Simulation summary

When free carriers (electrons) in CuSe₂Cl (P2₁/c) is calculated with r2SCAN with spin–orbit coupling (remark: The undoped crystal's own electrons and holes change the coefficient by 10 μV/K or more up to 10¹⁸ per cm³ at 600 K and up to 10¹⁹ at 900 K, and the second set's often at heavier doping and lower temperature too. Those values hang on the gap, and on giving electrons and holes the same relaxation time. r2SCAN usually makes a gap too narrow), the thermoelectric power at 300 K and a carrier density of 1e+18 cm⁻³ is -485 μV K⁻¹, the thermoelectric power at 300 K and a carrier density of 1e+19 cm⁻³ is -290 μV K⁻¹ and the thermoelectric power at 300 K and a carrier density of 1e+20 cm⁻³ is -124 μV K⁻¹. When the (111) surface of LiZr2Sb3 (P-4m2) is calculated with r2SCAN+rVV10, the E_vac − EF is 4.15 eV.